Simulation summary

HISS predicts that a (100) slab of Y<sub>2</sub>Sc<sub>3</sub>GaN<sub>6</sub> [C2/m, no. 12] (13.7 Å thin film) has a surface EA of 1.74 eV.